Bi4Sb2SeTe8 (space group Cm) by r²SCAN+D3(BJ) -> mean spacing of neighbouring layers 10.44 Å